Simulation summary

triclinic Nb2Li6O7 (space group P-1) / r2SCAN / conduction-band density-of-states effective mass: 1.1 m_0 / electron effective density of states (Nc) at room temperature: 2.7e+19 cm⁻³ / energy separation to the next conduction band: 0.89 eV / hole effective mass m_p*: 1.2 m_0 / hole DOS effective mass: 4.5 m_0 / effective valence band density of states (300 K): 2.4e+20 cm⁻³
rhombohedral Nb3HfCa3N8 (space group R-3m) / r2SCAN / nearest-neighbour Nb–N distance: 2.13 Å / nearest-neighbour Hf–N distance: 2.17 Å / nearest-neighbour Ca–N distance: 2.42 Å
Sn2SiS4 (space group Cm) / r²SCAN+rVV10 / conduction-band effective mass along b: 0.32 m_0 / electron effective mass m_e* at 19° from a: 0.55 m_0 / electron effective mass along a direction 19° from the reciprocal axis c*: 0.81 m_0
tetragonal Na4Fr4Te3Se (space group I4mm), +2% uniaxial strain along [110] / HSE06 (remark: without LO-TO splitting) / highest optical phonon frequency at Γ: 179 cm⁻¹
amorphous As28Ge28Te23Se21 / r²SCAN+rVV10 (remark: a learned potential made the glass; its conductivities tend to be high) / Cahill-Pohl minimum thermal conductivity at room temperature: 0.31 W m⁻¹ K⁻¹ / Cahill-Pohl minimum thermal conductivity at high temperature: 0.31 W m⁻¹ K⁻¹ / longitudinal sound velocity: 2.55 km s⁻¹ / v_T: 1.39 km s⁻¹
Tb5Ni2In4 (space group Pbam) / r2SCAN / incompressibility: 72 GPa
BaSrAg2Se2F2 (space group P4mm), at 300 K / r2SCAN / κ_L along a: 1.1 W m⁻¹ K⁻¹ / lattice thermal conductivity along the b axis: 1.1 W m⁻¹ K⁻¹ / lattice thermal conductivity along [001]: 0.56 W m⁻¹ K⁻¹
monoclinic ZrPu2Tl3Te6 (space group C2/m) / r²SCAN+rVV10 / depth of the opposite-spin VBM below the overall VBM: 0.33 eV / energy of the other spin channel's band edge above the conduction band minimum: 0.45 eV
tetragonal PaBaTlS4 (space group I4mm) / r²SCAN+rVV10 / average Bader charge of Tl: 0.66 e / average Bader charge of Ba: 1.55 e / average Bader charge of Pa: 2.32 e / average Bader charge of S: -1.13 e
tetragonal Fe3H (space group I4/mmm) / r2SCAN / ρ: 7.49 g/cm^3 / energy relative to the most stable decomposition products: 28 meV atom⁻¹ / cohesive energy (E_coh): 4.05 eV per atom / DOS(E_F): 0.39 per eV per atom
orthorhombic In2Ba2O5 / r2SCAN / position of the strongest infrared absorption band: 273 cm⁻¹ / IR intensity of the most intense mode: 829 km/mol / total IR intensity: 5927 km/mol / ω_LO,max: 630 cm⁻¹
tetragonal CeCaK2F8 (space group I-4m2) / r2SCAN / distance to the convex hull: 28 meV atom⁻¹ / cohesive energy (E_coh): 5.00 eV per atom / ρ: 3.66 g/cm^3
Cu2CdGeS2Te2 (space group C2) / SOGGA / theoretical band gap E_g: 0.2 eV
La2Rh2In (space group P4/mbm) / r2SCAN / indium 5s occupation number per atom: 1.2 / barycentre of the filled part of the In 5s band referenced to the Fermi energy: -5.63 eV / indium 5p occupation number per atom: 2.0 / barycentre of the filled part of the In 5p band referenced to the Fermi energy: -2.08 eV
B2 InPd / v2-sregTM / average DOS within approximately ±0.4 eV of the Fermi level: 0.337 states/eV per atom
orthorhombic Al4AuPdBa2 (space group Amm2) / r2SCAN / atomic volume: 25 Å^3/atom
orthorhombic Al4Pd2HfSc (space group Amm2) / r2SCAN / atomic volume: 17 Å^3/atom
triclinic C6H8F5NS (space group P-1) / r²SCAN+rVV10 / formation energy per atom: -0.6 eV per atom
YAlTe2 (space group Pm), at 300 K / r²SCAN+rVV10 / κ_L: 4.0 W m⁻¹ K⁻¹ / phonon thermal conductivity of the isotopically pure crystal: 4.0 W m⁻¹ K⁻¹ / phonon thermal conductivity κ_ph in grains of size 100 nm: 3.0 W m⁻¹ K⁻¹ / lattice thermal diffusivity (D_lat): 2.6 mm²/s / C_V/V: 1.50 MJ/(m³ K) / heat-capacity-weighted mean anharmonic linewidth relative to frequency (%): 1.8
tetragonal MoNaKO2F4 (space group P4/nmm), (100) face, 6.0 Å film / BEEF-vdW (remark: doubtful: it includes the strain energy of another functional's geometry) / specific surface energy: 0.3 J/m2
orthorhombic BiSnInSr (space group Pmmm) / r²SCAN+rVV10 / 450 nm reflectance: 74 % / 550 nm reflectance: 75 % / 633 nm reflectance: 76 % / 650 nm reflectance: 76 %
trigonal Ga2Co3Ta (space group P-3m1) / r2SCAN / Ta 5d PDOS at E_F (states/eV/Ta atom): 0.37 / Co 3d PDOS at E_F (states/eV/Co atom): 0.22 / Ga 4s PDOS at E_F (states/eV/Ga atom): 0.006 / Ga 4p PDOS at E_F (states/eV/Ga atom): 0.071
hexagonal Al3RhSc3Si2 (space group P-62m) / r2SCAN / ρ(300 K): 41 uOhm cm
tetragonal AlAu2MgCa (space group I-4m2) / PBEsol / softest optical mode frequency at q = 0 (negative if unstable): 67.79 cm⁻¹ / e-ph resistivity at room temperature (I ∥ ab): 12.25 uOhm cm / 300 K lattice-scattering resistivity along c: 15.19 uOhm cm / dimensionless electron–phonon coupling λ_el-ph: 0.393 / mean free path of electrons at room temperature: 9.068 nm